When Ag5Eu (space group P6/mmm, no. 191) is calculated with GGA-PBEsol, the electron-phonon mass enhancement parameter λ of minority-spin carriers is 0.23 and the electron–phonon transport coupling constant λtr for minority-spin carriers is 0.24. We ran r²SCAN on AlSr (space group I4/mmm, no. 139) (on the lattice of BaAl) and found that its calculated band gap is 0.00 eV. When PuCs2O3 (space group Cmc2_1, no. 36) is calculated with HSE06, the calculated band gap is 3.15 eV. When HgCu2O4 (space group I4_1/a, no. 88) is calculated with r2SCAN + spin-orbit coupling, the VB spin splitting is 0.00 meV, the VB spin-splitting coefficient α is 0.00 eV Å, the energy separation of the spin-split conduction bands is 0.00 meV and the conduction-band spin-splitting constant α is 0.00 eV Å. When Y2La2Ca (space group R-3m, no. 166) is calculated with r²SCAN, the product of resistivity and electron mean free path along the least favourable axis is 30.3 ×10⁻¹⁶ Ω m². When marcasite-type RuN2 is calculated with optB88-vdW, the min. optical phonon freq. at Γ (imag. as negative) is 187.3 cm-1. When BaAuAlGe2 (space group I4mm) is calculated with r²SCAN, the CIELAB lightness is 79, the a* is 2, the b* (CIELAB color) is 8 and the C*ab is 8. When Ba2CaSe3 (space group Fddd) is calculated with r2SCAN+rVV10, the Ca-site Vzz is 0.39 ×10²¹ V/m², the asymmetry parameter η of the Ca EFG tensor is 0.34, the magnitude of the Ca quadrupole coupling constant is 0.384 MHz and the highest Ca NQR frequency is 0.081 MHz. We ran WC on the (1 1 1) facet of Zn3Pd (space group Pm-3m, no. 221) (8.8 Å film) (remark: doubtful: it includes the strain energy of another functional's geometry) and found that its surface energy γ is 1.11 J/m2. We ran r²SCAN on Hf2N2S (space group Immm, no. 71) and found that its n-type DOS effective mass is 1.1 m0, its effective DOS Nc (T = 300 K) is 2.9e+19 cm⁻³, its energy separation between the two lowest conduction bands is 0.07 eV, its effective mass of holes is 0.57 m0, its valence band DOS mass is 0.97 m0 and its valence band effective density of states Nv at 300 K is 2.4e+19 cm⁻³. We ran r²SCAN on the (0 1 0) facet of ZnCu2SiSe2S2 (space group Fmm2, no. 42) (a half layer of Cu termination above Se) and found that its surface energy γ is 0.61 J/m2. When tavorite VPO4F (at 600 K) is calculated with r2SCAN+U, the frequency ω at which the normalized cumulative κL of 100 nm grains reaches 50% is 99 cm-1 and the frequency ω at which the normalized cumulative κL of 100 nm grains reaches 90% is 391 cm-1. We ran r²SCAN on Ba5In3Ga2Sn (space group P-6m2) and found that its average Ba Bader charge is 1.12 e, its average In Bader charge is -0.50 e, its average Ga Bader charge is -0.95 e and its average Sn Bader charge is -2.16 e. When a Li_Mg center in MgP2O6 (space group C2/c, no. 15) (site 4c at 0.25 0.25 0) is calculated with r2SCAN with HSE06 band edges (remark: further charges may be stable), the acceptor ionization energy (0/-) is 2.05 eV and the (0/-) level's depth below the conduction band minimum is 5.69 eV. As measured, ZrSe2 (P-3m1) has a density of 5.47 g/cm³ and a cohesive energy of 5.09 eV per atom (heats of formation). When CdI2-type ZrSe2 is calculated with r²SCAN, the crystallographic density Dx is 5.13 g cm⁻³ and the cohesive energy is 5.16 eV/atom. When P-3m1 AgScSe2(0001) on P-3m1 La2O3(0001) is calculated with r2SCAN+rVV10 with HSE06 band edges, the valence-band edge of AgScSe2 above that of La2O3 is 2.31 eV and the conduction-band edge of AgScSe2 above that of La2O3 is -1.62 eV.